Simulation summary

Ba2S3 (I41md), neutral Ba vacancy, site 4a at 0 0 0.4, Ba-rich / r²SCAN+rVV10 / change of net moment: 0.0 μB
alpha-VO(TeO3) (P21/c), neutral O vacancy, site 4e at 0.24 0.55 0.51, O-rich / r²SCAN+U / change of net moment: 2 μB
ScSb3Te6 (R-3m), neutral Te vacancy, site 3a at 0 0 0, Te-rich / r²SCAN+rVV10 / change of net moment: 0.0 μB
BaTi2O5 (Pnma), neutral Ba vacancy, Ba-rich / DFT-r2SCAN / change of net moment: 0.0 μB
Ba2NiWO6 (Fm-3m), neutral Ni vacancy, Ni-rich / r²SCAN+U / change of net moment: 0.0 μB
BaV6O11 (Cmcm), neutral Ba vacancy, Ba-rich / r²SCAN+U / change of net moment: -2 μB
MgFe2(PO4)2 (P1), point defect V_Mg (q = 0), under magnesium-rich conditions / r²SCAN+U / change of net moment: 0.0 μB